Simulation summary

a Fe₃Sn₄(201̄) slab (C2/m) was studied in r2SCAN, where its surface formation energy equals 0.88 J m-2.